Calculated properties

triclinic Li$_2$HgCl$_3$I (#1) | PBEsol | VRH shear modulus G: 5.21 GPa | isotropic Young's modulus in the Voigt–Reuss–Hill (VRH) scheme: 13.90 GPa | ν$_{VRH}$: 0.334 | longitudinal sound speed in the polycrystalline material: 2.318 km s⁻¹ | polycrystalline transverse sound velocity: 1.157 km s⁻¹
rhombohedral NF$_3$ (#160), (11-20) slab | r²SCAN+rVV10 | surface formation energy: 0.08 J m⁻²
La6IrCoPt2 (R3) | HSE12s | density of electronic states g(E) within roughly 0.4 eV on either side of the Fermi level: 0.660 states/eV per atom
cubic MgHfRhIr (#216), (100) slab, outermost layer a half layer of RhIr, subsurface MgHf | r²SCAN | mean of the two principal surface stresses (tension positive): 1.0 N/m